Simulation summary

Q: What does DFT (r2SCAN) give for ordered CoSb₀.₅As₀.₅ (No. 51)?
A: The net magnetization is 0.00 Bohr magnetons per atom.

Task: estimate the DFT (r2SCAN) result for Li4TaN3 (Ibca).
Answer: calculated Eg (direct) 3.28 eV and calculated band gap in the presence of spin-orbit coupling 3.12 eV

Q: What does r2SCAN+rVV10 give for NiCoSe4 (C2/m)?
A: The bare Drude plasma energy is 3.88 eV, the lowest principal unscreened plasma frequency is 3.01 eV, the ħω of the lowest plasmon is 21.35 eV, the Q_LSP (−ε′/ε″) at 633 nm is 0.02, the solar-weighted absorptance of an optically thick sample is 44 % and the visible light transmittance of a 10 nm film is 24 %.

Q: What does hybrid DFT (HSE06) give for C₁₀H₁₂CuN₆S₂ (No. 14)?
A: The maximum absolute local magnetic moment on Cu (atomic-sphere integration) is 0.74 μB.

Q: What does DFT (r2SCAN) give for Ba2Zr3O8 (C2/m) (at 600 K)?
A: The phonon frequency at which cumulative κ_lat reaches 50% of the total is 50 1/cm and the phonon frequency at which cumulative κ_lat reaches 90% of the total is 170 1/cm.

Task: estimate the r2SCAN+rVV10 result for BaSe2S (Cc).
Answer: electron band mass 1.40 m_e

Task: estimate the DFT (r2SCAN) result for BeO (F-43m).
Answer: maximum longitudinal piezoelectric stress coefficient 0.06 C/m², maximum d33 over all directions 0.1 pC/N, maximum piezoelectric strain constant in shear 0.2 pC/N, hydrostatic charge coefficient dh (absolute value) 0.0 pC/N, piezoelectric voltage constant g33 maximized over crystal orientation 2.3 mV m/N and maximum thickness-mode electromechanical coupling coefficient k_t² 0.0 %

Task: estimate the DFT (r2SCAN) result for ZnSrF₄ (No. 36).
Answer: electron band mass 0.55 m_e

Task: estimate the HISS+SOC result for WPt2Cu (P4/mmm) (-1.5% biaxial strain in the (100) plane).
Answer: density of electronic states g(E) within roughly 0.2 eV on either side of the Fermi level 0.274 states/eV per atom, average vF 7.361 10⁵ m/s, E_strain 10.17 meV/atom and mean in-plane stress σ∥ (positive = tensile) -7.863 GPa

Q: What does AM05 give for ordered In₀.₇₅Ga₀.₂₅Sn (No. 65) (remark: doubtful: the k-mesh, or the interpolation on it, may be too coarse)?
A: The density of electronic states g(E) within roughly 0.2 eV on either side of the Fermi level is 0.486 states/eV per atom.

Task: estimate the r2SCAN+rVV10 result for Mg2HgCdSe4 (I-42m).
Answer: mass per unit volume 5.15 g cm⁻³, E_hull (compound itself excluded from the hull) 26 meV/atom and E_coh 3.02 eV atom⁻¹

Task: estimate the r2SCAN+rVV10 result for TlV3O6(SeO3)2 (P63).
Answer: enthalpy of formation -1.86 eV atom⁻¹

Q: What does r2SCAN+rVV10 give for P63/mmc SrAgP(10-10) on P-4m2 AlInP2(112) [zincblende (110)], fit 2?
A: The work of separation per unit area is 0.891 J/m², the minimum atom–atom distance between film and substrate is 2.38 angstrom and the dipole potential step across the interface is -1.41 eV.

Task: estimate the r2SCAN+rVV10 result for the CuAl(001) [C2/m]/Ag₂O(110) [Pn3̄m] interface (remark: this method failed a lab check: work of separation).
Answer: work of separation per unit area 3.04 J/m²

Task: estimate the DFT (r2SCAN) result for Au₂Ru₃Y₈ (No. 65).
Answer: V/N 25.4 Å³/atom

Task: estimate the r2SCAN+rVV10 result for the LiTl(110) [Pm3̄m]/Ru(101̄1) [P6₃/mmc] interface.
Answer: work of separation per unit area 2.77 J/m², minimum atom–atom distance between film and substrate 2.55 angstrom and work function difference (LiTl minus Ru) -1.26 eV

Task: estimate the DFT (r2SCAN) result for In2GaTe2Se (P-3m1) (-1.5% biaxial strain in the (11-20) plane).
Answer: resistivity ρ at 300 K 35.3 micro-ohm cm

Task: estimate the DFT (r2SCAN) result for ZnNi₂Co (No. 225).
Answer: bulk elastic modulus 186 GPa

Task: estimate the DFT (r2SCAN) result for ZrCo4Sn (F-43m).
Answer: first-neighbor distance r(Co–Co) 2.42 angstrom, shortest Zr–Co distance 2.87 angstrom and shortest Co–Sn distance 2.88 angstrom

Q: What does r2SCAN+U give for FeTi₂O₁₀P₂ (No. 14)?
A: The average phonon frequency of the Fe atoms is 205 1/cm, the average phonon frequency of the Ti atoms is 330 1/cm, the average phonon frequency of the P atoms is 647 1/cm and the average phonon frequency of the O atoms is 495 1/cm.

Q: What does DFT (r2SCAN) give for Ba2Pd2Cu (C2/c)?
A: The Im ε_inter at ħω = 0.5 eV is 38, the Im ε_inter at ħω = 0.75 eV is 30, the Im ε_inter at ħω = 1 eV is 26, the Im ε_inter at ħω = 1.25 eV is 19, the Im ε_inter at ħω = 1.5 eV is 15 and the Im ε_inter at ħω = 2 eV is 13.

Task: estimate the r2SCAN+rVV10 result for the Ti₅Se₄(110) [I4/m]/YPd₃(110) [Pm3̄m] interface.
Answer: work of separation per unit area 1.91 J/m², minimum atom–atom distance between film and substrate 2.36 angstrom and work function difference (Ti₅Se₄ minus YPd₃) -0.891 eV

Q: What does DFT (r2SCAN) give for PdNb₁₄Ta (No. 65)?
A: The Ta 5d contribution to N(EF) in states per eV per Ta atom is 1.01, the Nb 4d contribution to N(EF) in states per eV per Nb atom is 0.96 and the Pd 4d contribution to N(EF) in states per eV per Pd atom is 0.25.

Q: What does DFT (r2SCAN) give for K₂Al₂O₇H₆ (No. 41)?
A: The elastic modulus c11 is 65.1 GPa, the elastic modulus c12 is 12.6 GPa, the elastic modulus c13 is 15.2 GPa, the elastic modulus c22 is 89.0 GPa, the elastic modulus c23 is 17.9 GPa and the elastic modulus c33 is 62.7 GPa.

Q: What does r2SCAN + SOC give for C₉H₁₂N₂O₅ (No. 4)?
A: The VB spin splitting is 0.00 meV and the conduction band spin-splitting energy is 0.00 meV.

Q: What does r2SCAN+rVV10 give for SnMnBaS₄ (No. 43)?
A: The site magnetic moment (max.) is 4.18 μB, the volume magnetization μ0M is 0.00 T and the ferromagnetic stabilization energy relative to the lowest competing magnetic order is -8 meV per magnetic atom.

Q: What does DFT (PBEsol) give for PbMn₃ (No. 221) (remark: not the ground state)?
A: The net magnetization is 1.80 Bohr magnetons per atom.

Task: estimate the r2SCAN+rVV10 result for WTa₂O₇ (No. 14).
Answer: V/N 11.6 Å³/atom

Task: estimate the r2SCAN+rVV10 result for TlPb2BiSe4 (P4/mmm).
Answer: mass per unit volume 8.37 g cm⁻³, E_hull (compound itself excluded from the hull) 95 meV/atom, E_coh 3.23 eV atom⁻¹ and electronic density of states at the Fermi level N(EF) 0.21 per eV per atom

Q: What does r2SCAN+U give for the (131) facet of NiBaO₂ (No. 63) (non-spin-polarized)?
A: The surface formation energy is 1.09 J/m².

Task: estimate the DFT (r2SCAN) result for Be₂BaSi₂O₇ (No. 31).
Answer: maximum longitudinal piezoelectric stress coefficient 0.77 C/m², maximum d33 over all directions 3.6 pC/N, maximum piezoelectric strain constant in shear 2.6 pC/N, hydrostatic charge coefficient dh (absolute value) 5.0 pC/N, piezoelectric voltage constant g33 maximized over crystal orientation 44.7 mV m/N and maximum thickness-mode electromechanical coupling coefficient k_t² 3.7 %

Task: estimate the DFT (r2SCAN) result for AgTiB (No. 164).
Answer: width of the hyperbolic region 0.00 eV and mean ε2 over 800–2500 nm (interband only, no Drude term) 58